r²SCAN run on Ta₆PdAu [Pm-3, cubic] finished: unit cell volume = 139.7 Å³, number of formula units Z = 1
r²SCAN run on RaGaReN₄ [I-4, tetragonal] finished: unit cell volume (Z = 2) = 263.9 Å³
r²SCAN run on CaMgSn₆ [P4/mmm, tetragonal] finished: unit cell volume (Z = 1) = 209.0 Å³
r²SCAN run on IrCu₄Ag [P3m1, trigonal] finished: unit cell volume = 78.65 Å³, number of atoms in the cell = 6
r²SCAN run on CaAl₅ [Cmcm, orthorhombic] finished: unit cell volume (Z = 4) = 484.3 Å³, volume per atom = 20.18 Å³
r²SCAN run on MgZnS₂ [R3m, rhombohedral] finished: unit cell volume (hexagonal axes) = 253.2 Å³, number of formula units Z = 3
r²SCAN run on Sn₈SSe₆Te [Cmmm, orthorhombic] finished: unit cell volume = 879.4 Å³, number of formula units Z = 2, volume per atom = 27.48 Å³
r²SCAN run on V₆CrFe₅ [Immm, orthorhombic] finished: unit cell volume = 307.0 Å³, number of atoms in the cell = 24, volume per atom = 12.79 Å³
revTPSS run on Fe3Zn [Pm-3m] finished: unit cell volume (4 atoms) = 46.36 Å³
GGA-PBE run on tantalum(IV) oxide [I4₁/amd, tetragonal] finished: unit cell volume (Z = 4) = 144.2 Å³
GGA-PBEsol run on Y₆ScAlN₈ [C2/m, monoclinic] finished: unit cell volume = 422.3 Å³, number of formula units Z = 2
MACE-MPA-0 (machine-learned potential) run on ScInGa₂N₄ [R3m, rhombohedral] finished: unit cell volume (hexagonal axes) = 263.3 Å³, number of formula units Z = 3, volume per atom = 10.97 Å³